Calculated properties

titanite-type CaGe2O5 (C2/c, monoclinic), under 8 GPa pressure
functional: DFT (PBEsol)
conduction-band effective mass: 0.35 m_e

Sr6SnO8 (Fm-3m, cubic)
functional: DFT (r2SCAN)
conduction-band effective mass: 0.41 m_e

PbZn3SSe3 (Cm, monoclinic)
functional: DFT (PBEsol)
conduction-band effective mass: 0.26 m_e

GeC (R3m, rhombohedral)
functional: DFT (r2SCAN)
conduction-band effective mass: 0.42 m_e

SrAsSe3 (P2_1/c, monoclinic)
functional: r²SCAN+rVV10
conduction-band effective mass: 1.80 m_e

CuCd2GaS4 (I-42m, tetragonal), uniaxial ε_[001] = -1.5%, ε⊥ = 0
functional: DFT (r2SCAN)
conduction-band effective mass: 0.15 m_e

NaCmTiO4 (P4/nmm, tetragonal)
functional: DFT (r2SCAN)
conduction-band effective mass: 0.92 m_e

SrV2O6 (C2/c, monoclinic)
functional: DFT (r2SCAN)
conduction-band effective mass: 3.40 m_e

C4H4GaI3N2 (P-1, triclinic), (001) biaxial strain, ε = -0.8%
functional: rVV10
remark: doubtful
conduction-band effective mass: 5.69 m_e

SrTa2O6 (P4/mmm, tetragonal)
functional: DFT (r2SCAN)
conduction-band effective mass: 0.45 m_e

Li4PbSnO6 (C2, monoclinic)
functional: DFT (r2SCAN)
conduction-band effective mass: 0.51 m_e

LiYAsH (P4/nmm, tetragonal)
functional: DFT (r2SCAN)
conduction-band effective mass: 0.29 m_e

Y6MgSn2S14 (P3, trigonal)
functional: DFT (r2SCAN)
conduction-band effective mass: 1.40 m_e

In4GaScSb6 (Pmm2, orthorhombic)
functional: v2-sregTM
conduction-band effective mass: 0.07 m_e

Rb2Tl2SnCl6 (C2/m, monoclinic)
functional: r²SCAN+rVV10
conduction-band effective mass: 0.65 m_e

Ba4HgI5 (Immm, orthorhombic)
functional: r²SCAN+rVV10
conduction-band effective mass: 1.90 m_e

Pb6ZnS2Se5 (R3m, rhombohedral)
functional: DFT (LDA)
conduction-band effective mass: 0.51 m_e

Na2ZnSnO4 (P2/m, monoclinic)
functional: DFT (r2SCAN)
conduction-band effective mass: 0.33 m_e

NaCrTiO4 (Imma, orthorhombic)
functional: r²SCAN+U
conduction-band effective mass: 2.10 m_e

Na2BeB2O5 (C2/c, monoclinic)
functional: DFT (r2SCAN)
conduction-band effective mass: 0.56 m_e

Sr5PbS6 (C2/m, monoclinic)
functional: r²SCAN+rVV10
conduction-band effective mass: 0.45 m_e

TiTa2O6 (C2/m, monoclinic)
functional: r²SCAN+U
conduction-band effective mass: 1.30 m_e

ordered ZnSe0.75Te0.25 (I-42m, tetragonal)
functional: DFT (LDA)
conduction-band effective mass: 0.08 m_e

LiAgHg2Br6 (R-3)
functional: r²SCAN+rVV10
conduction-band effective mass: 0.35 m_e